{"formula": "alpha-AgAlO2", "case": "-0.8% (0001) biaxial strain", "xc": "DFT-r2SCAN", "lowest optical phonon frequency at Γ (imaginary shown as negative) [cm^-1]": 95.31, "Tr(κ_L)/3 at 300 K [W m⁻¹ K⁻¹]": 52.24, "basal-plane (⊥ c) lattice thermal conductivity at T = 300 K [W m⁻¹ K⁻¹]": 56.42, "lattice thermal conductivity parallel to c (300 K) [W m⁻¹ K⁻¹]": 43.88, "lattice thermal conductivity (κ_xx + κ_yy + κ_zz)/3 at 300 K with one isotope per element [W m⁻¹ K⁻¹]": 52.94}
{"formula": "CaBiO3", "sg": "R3", "case": "at 5 GPa", "xc": "DFT-PBEsol", "lowest optical phonon frequency at Γ (imaginary shown as negative) [cm^-1]": 109.0, "mean clamped-ion dielectric constant": 5.305, "static refractive index n(0) averaged over directions": 2.303, "n_e − n_o": -0.034}
{"formula": "ZrRhPdCu", "sg": "Pmmm, No. 47", "xc": "PET-OMat-S (machine-learned potential)", "lowest optical phonon frequency at Γ (imaginary shown as negative) [cm^-1]": 137.1}
{"formula": "CoNi2In2", "sg": "P3m1, No. 156", "xc": "DFT-r2SCAN", "remark": "doubtful", "lowest optical phonon frequency at Γ (imaginary shown as negative) [cm^-1]": 109.8}
{"formula": "SO3", "sg": "P21/c", "case": "+3% biaxial strain in the (010) plane, other dimensions held", "xc": "rVV10", "lowest optical phonon frequency at Γ (imaginary shown as negative) [cm^-1]": 36.95}
{"formula": "ordered YIn0.5Al0.5S3", "sg": "R3, No. 146", "xc": "MACE-MPA-0+D3(BJ) (machine-learned potential)", "lowest optical phonon frequency at Γ (imaginary shown as negative) [cm^-1]": 74.28}
{"formula": "CaCdC4N4S4", "sg": "C2, No. 5", "xc": "DFT-PBEsol", "lowest optical phonon frequency at Γ (imaginary shown as negative) [cm^-1]": 56.04, "mean clamped-ion dielectric constant": 3.583, "static refractive index n(0) averaged over directions": 1.893}
{"formula": "CaFe2Al3", "sg": "P4/mmm, No. 123", "case": "constrained to the CaRu2Al3 lattice", "xc": "DFT-HSE06", "lowest optical phonon frequency at Γ (imaginary shown as negative) [cm^-1]": 104.2}
{"formula": "ilmenite-type ZnTiO3", "sg": "R-3, No. 148", "case": "+2.25% uniaxial strain parallel to [0001]", "xc": "DFT-r2SCAN", "lowest optical phonon frequency at Γ (imaginary shown as negative) [cm^-1]": 130.7, "mean clamped-ion dielectric constant": 5.276, "static refractive index n(0) averaged over directions": 2.297, "n_e − n_o": -0.204}
{"formula": "MoAs2", "sg": "P6_3/mmc, No. 194", "case": "constrained to the CrAs2 lattice", "xc": "DFT-HSE06", "lowest optical phonon frequency at Γ (imaginary shown as negative) [cm^-1]": 50.04}
{"formula": "Mg3MoP4", "sg": "Pmn2_1, No. 31", "case": "-1% uniaxial strain parallel to [100]", "xc": "PET-OMAD-S (machine-learned potential)", "lowest optical phonon frequency at Γ (imaginary shown as negative) [cm^-1]": 47.35}
{"formula": "CaOsRuO6", "sg": "P312, No. 149", "case": "constrained to the SrOsRuO6 lattice", "xc": "MACE-MPA-0 (machine-learned potential)", "lowest optical phonon frequency at Γ (imaginary shown as negative) [cm^-1]": 67.75}
{"formula": "BaPt3", "sg": "R-3m, No. 166", "case": "-4.5% [11-20] uniaxial strain, lateral dimensions fixed", "xc": "DFT-HSE06", "lowest optical phonon frequency at Γ (imaginary shown as negative) [cm^-1]": 30.04}
{"formula": "ZnPb2SnTe4", "sg": "P2/m, No. 10", "xc": "SevenNet-l3i5 (machine-learned potential)", "lowest optical phonon frequency at Γ (imaginary shown as negative) [cm^-1]": -46.63}
{"formula": "LaCoSi", "sg": "I41md", "case": "on the lattice of LaPdSi", "xc": "DFT-r2SCAN", "lowest optical phonon frequency at Γ (imaginary shown as negative) [cm^-1]": 47.28}
{"formula": "TiAuGa", "sg": "F-43m, No. 216", "case": "constrained to the HfAuGa lattice", "xc": "DFT-PBEsol", "lowest optical phonon frequency at Γ (imaginary shown as negative) [cm^-1]": 151.6}